With r²SCAN, we obtain for Ni2CaP2 (No. 139) (partner: Cu(111), face: (1 0 0)) a work of adhesion Wad on Cu(111) (r2SCAN) of 1.86 J m-2. Calculations on Sc3Ir4Zn (P4/mmm) with r²SCAN yield an optical reflectivity R at 450 nm of 39 %, an optical reflectivity R at 550 nm of 49 %, an optical reflectivity R at 633 nm of 59 % and an optical reflectivity R at 650 nm of 60 %.